DFT results

monoclinic CuAlF6 (P2_1/c, no. 14) was studied in GGA-PBE, where its cell volume V (16 atoms) equals 188.2 Å³ and its volume per atom equals 11.76 Å³.
Within r²SCAN, tetragonal Nb4PdSn2Si (I4/mcm, no. 140) is found to have a conventional cell volume (Z = 4) of 568.6 Å³ and a volume per atom of 17.77 Å³.